Computed values

According to r2SCAN+rVV10, Cl1 H3 Li1 P1 in Pc has an exfoliation energy (E_exf) of 9.2 meV Å⁻².